Calculated properties

WC predicts that NiAg<sub>2</sub>Cu<sub>2</sub>Ir<sub>2</sub> (space group P1, triclinic) (Cm chemical order, 46% hetero-pairs) (remark: doubtful: it includes the strain energy of another functional's geometry) has a relative energy vs. the Cm ordering with 82% heteroatomic pairs of -97.97 meV per atom.